DFT results

At the r2SCAN meta-GGA level, SrLaCuS3 [Cmcm, no. 63] shows a conventional cell volume (24 atoms) of 571.4 Å³.
At the r2SCAN+rVV10 level, C12H13CdNO6S2 [P21, no. 4] shows a unit cell volume of 723.8 Å³ and a number of atoms in the cell of 70.
At the optB88-vdW level, GeBiSe3 [P-31m, no. 162] shows a cell volume of 291.5 Å³ and a number of formula units Z of 2.
At the SevenNet-l3i5 (machine-learned potential) level, Ba2CuZn [P63/mmc, no. 194] shows a unit cell volume of 315.3 Å³ and a number of atoms in the cell of 8.